DFT results

r²SCAN gives ScAl2Ge2 in P-3m1 an Al–Ge nearest-neighbor distance of 2.50 Å and a Sc–Ge nearest-neighbor distance of 2.87 Å.